Calculated properties

r2SCAN+rVV10 run on Sr6PoSe5 [C2/m, monoclinic] finished: principal EFG component V_zz at the Po site = -0.84 ×10²¹ V/m², η of the EFG at Po = 0.09
r2SCAN+rVV10 run on In2NbBr4Cl2 [C2/m] finished: hole effective mass m_h* at 16° from [100] = 1.1 m_0, effective hole mass parallel to b = 3.0 m_0, effective hole mass along a direction tilted 16° from the normal to the a–b plane = 3.9 m_0
r2SCAN meta-GGA run on WMn2P12 [C2/c, monoclinic] finished: number of electrons in occupied 5d states per W atom = 5.2, centre of gravity of the occupied W 5d states with respect to the top of the valence band = -2.83 eV, number of electrons in occupied 3d states per Mn atom = 6.2, centre of gravity of the occupied Mn 3d states with respect to the top of the valence band = -1.81 eV, number of electrons in occupied 3p states per P atom = 3.4, centre of gravity of the occupied P 3p states with respect to the top of the valence band = -4.86 eV
r2SCAN meta-GGA run on TaVS [P21/c, monoclinic] finished: NN V–S separation = 2.32 Å, NN Ta–S separation = 2.45 Å
r2SCAN meta-GGA run on Ca2SnIrO6 [P21/c] finished: Pugh ratio (K/G) = 2.37, speed of longitudinal sound waves = 6.40 km s⁻¹, S-wave velocity V_S = 3.33 km s⁻¹, average sound speed v_avg = 3.72 km s⁻¹, θ_Debye = 485 K, lower limit of lattice thermal conductivity = 1.4 W m-1 K-1
r2SCAN+rVV10 run on CsTmCdTe3 [Cmcm] finished: bulk modulus = 23 GPa
r2SCAN+rVV10 run on Rb4OTe [Cmcm, orthorhombic] finished: electron density-of-states effective mass = 0.31 m_0, effective density of states at the conduction band edge at 300 K = 4.4e+18 cm^-3, gap to the next-higher conduction band = 0.90 eV, effective mass of holes = 8.9 m_0, hole density-of-states effective mass = 7.3 m_0, valence-band effective DOS at 300 K = 4.9e+20 cm^-3
SevenNet-l3i5 (machine-learned potential) run on NaLaSn2O6 [R3, rhombohedral], with the lattice vectors of NaLaTi2O6 (remark: without LO-TO splitting) finished: maximum zone-center phonon frequency (no LO-TO splitting) = 828 cm⁻¹
r2SCAN meta-GGA run on SrHgCd [P-6m2] finished: Fermi-level density of states = 0.62 per eV per atom
SevenNet-l3i5 (machine-learned potential) run on Cu4HfGeO8 [C2/m] finished: atomic volume = 11.2 A^3/atom
r2SCAN meta-GGA run on TiSi3C4 [R3m, rhombohedral], at 16 gigapascals finished: minimum optical phonon frequency ω_min at the Γ point (imaginary modes negative) = 102.2 cm⁻¹, average κ_L at 300 K = 140.0 W m-1 K-1, κ_L perpendicular to c at 300 K = 197.0 W m-1 K-1, orientation-averaged phonon thermal conductivity at 300 K for isotopically pure material = 164.3 W m-1 K-1
r2SCAN meta-GGA run on Sc6O [Pnma] (remark: metallic, and in good metals electrons carry most of the heat) finished: Pugh ratio (K/G) = 1.88, speed of longitudinal sound waves = 6.14 km s⁻¹, S-wave velocity V_S = 3.43 km s⁻¹, average sound speed v_avg = 3.81 km s⁻¹, θ_Debye = 412 K, lower limit of lattice thermal conductivity = 0.95 W m-1 K-1
r2SCAN meta-GGA run on NiPdAu [P4/nmm, tetragonal] finished: intraband plasma frequency = 6.31 eV, v_F,rms = 6.54 ×10⁵ m/s, ρ·λ = 9.24 ×10⁻¹⁶ Ω m², minimum plasma energy ħω_p = 5.91 eV, max. plasma freq. = 6.50 eV, ρλ product along the best axis = 8.35 ×10⁻¹⁶ Ω m²
HSE06 hybrid DFT run on ordered GeS0.6Se0.4 [Immm, orthorhombic] (remark: doubtful: it includes the strain energy of another functional's geometry) finished: formation energy per atom = -0.13 eV/atom
r2SCAN with HSE06 band edges run on ordered ZnSiAs1.5P0.5 [C2, monoclinic], Li substituting for Zn, in the growth limit that most favours this defect finished: defect formation enthalpy with the Fermi energy at midgap = 0.19 eV
r2SCAN+rVV10 run on Sn0.76Ga0.24O1.88 glass (remark: a learned potential made the glass) finished: harmonic vibrational heat capacity per unit mass at 100 K = 0.159 J/(g K), harmonic vibrational heat capacity per unit mass at 150 K = 0.242 J/(g K), harmonic vibrational heat capacity per unit mass at 200 K = 0.306 J/(g K), harmonic vibrational heat capacity per unit mass at 250 K = 0.355 J/(g K), harmonic vibrational heat capacity per unit mass at 300 K = 0.392 J/(g K), harmonic vibrational heat capacity per unit mass at 400 K = 0.438 J/(g K)
r2SCAN+rVV10 run on Rb2SrMn4P4 [I4/mmm, tetragonal] finished: maximum on-site magnetic moment = 3.72 μB, net magnetization = 0.00 T, ferromagnetic stabilization energy relative to the lowest competing magnetic order = -472 meV per magnetic atom
r2SCAN meta-GGA run on Ti2HgI3Br [Cm] finished: formation energy per atom = -0.89 eV/atom
HSE06 hybrid DFT run on CeYO2S [P3m1, trigonal] finished: calculated minimum direct band gap = 2.70 eV
r2SCAN meta-GGA run on Al2GeSe [I-42d, tetragonal], +3% (001) biaxial strain, out-of-plane dimension fixed finished: minimum optical phonon frequency ω_min at the Γ point (imaginary modes negative) = 99.97 cm⁻¹, mean electronic dielectric constant ε_∞ = 9.491, polarization-averaged long-wavelength refractive index = 3.081
r2SCAN meta-GGA run on ZrNbV4 [F-43m, cubic], uniaxial [111] strain of +1% (remark: without LO-TO splitting) finished: maximum zone-center phonon frequency (no LO-TO splitting) = 286 cm⁻¹
r2SCAN meta-GGA run on FeCo8Ir3B4 [Pm, monoclinic] finished: total magnetic moment per atom = 0.98 μB/atom
PET-OMAD-S (machine-learned potential) run on Ti2AuAgAl2 [P-6m2, hexagonal] (remark: without LO-TO splitting) finished: maximum zone-center phonon frequency (no LO-TO splitting) = 319 cm⁻¹
r2SCAN+U run on nickel trifluoride (0001) surface [R-3, rhombohedral], terminated by half a plane of Ni, with 3 F beneath, from the bulk band edges (remark: The electron affinity lies outside the usual range, so it may be wrong) finished: surface electron affinity = 9.30 eV
rMS-RPBEl run on Pd2Pb2SeS [P21], 4 + 4 superlattice finished: mean density of states in a window of roughly ±0.4 eV centred on E_F = 0.290 states/eV per atom
HSE06 with spin–orbit coupling run on Sr2AuAs [Fm-3m, cubic], p-type carriers finished: (S²σ/τ)_max at T = 300 K subject to abs(S) ≥ 100 μV/K = 14 ×10¹⁰ W/(m K² s), (S²σ/τ)_max at T = 600 K subject to abs(S) ≥ 100 μV/K = 68 ×10¹⁰ W/(m K² s)
HSE06 with spin–orbit coupling run on ThSiSe [I4/mmm, tetragonal] finished: electrical conductivity per relaxation time σ/τ of the undoped material at 600 K = 190 ×10¹⁸ per Ω m s, electrical conductivity per relaxation time σ/τ of the undoped material at 900 K = 220 ×10¹⁸ per Ω m s
MACE-MPA-0 (machine-learned potential) run on CsAlTe2 [Immm, orthorhombic], at 8 gigapascals finished: atomic volume = 31.4 A^3/atom
r2SCAN meta-GGA run on Zn2SnS4 [I-4, tetragonal] finished: high-frequency dielectric constant ε_∞ (r2SCAN) = 5.71
r2SCAN meta-GGA run on V12Ga3Sn [Pmmm] finished: D(E_F) with spin-orbit interaction = 0.96 per eV per atom
r2SCAN+rVV10 with HSE06 band edges run on film of BN(110) [F-43m] on HfSiO4(110) [I41/amd] finished: VBO (BN − HfSiO4) = 2.96 eV, CBO (BN − HfSiO4) = 1.46 eV
r2SCAN+rVV10 run on HfTe [R-3m, rhombohedral] finished: atomic volume = 27.3 A^3/atom